formula  space group  functional  result
LuNiIn2  Cmcm  r²SCAN  unit-cell volume (Z = 4) 317.4 Å³
CoTi  P-3m1  EAM (force field)  unit cell volume 86.99 Å³; number of formula units Z 3
Ti4Co7Ge6  Im-3m  GGA-PBEsol  unit cell volume (34 atoms) 431.7 Å³
SrMgAgAuZn  C2  PET-MAD-S 1.6 (machine-learned potential)  conventional cell volume (Z = 2) 225.4 Å³